DFT results

1. CdInAlSe3Te (space group P1), +3.6% uniaxial strain along [100]: PBEsol+D3(BJ) calculated E_g^dir 1.197 eV
2. Ba3LaScS6 (space group R-3c, rhombohedral): HSE06 electronic dielectric constant 5.17, refr. index 2.27, refractive index anisotropy (Δn) 0.122, below-bandgap Fresnel reflectance 0.151, electronic contribution to the polarizability 41.6 Å³ per formula unit
3. GdMoO4F (space group P21/c), at 600 K: r2SCAN a-axis phonon thermal conductivity κ_ph 1.3 W/(m K), b-axis lattice thermal conductivity 1.2 W/(m K), c-axis lattice thermal conductivity 1.4 W/(m K)
4. LiGa(111)/YNi2(111): r2SCAN+rVV10 W_sep 2.31 J/m², minimum distance across the interface d_min 2.36 Å